Within Boltzmann equation in PET-OMat, on a structure that the potential relaxed and DFT didn't, Mn2ScO6 in P42/mnm (temperature: 300) (remark: without scattering by electrons or spins) is found to have a lattice thermal conductivity along the b axis at room temperature from the Boltzmann transport equation with a machine-learning potential of 9.34 W/(m·K) and a c-axis lattice thermal conductivity at room temperature from the Boltzmann transport equation with a machine-learned potential of 11.08 W/(m·K).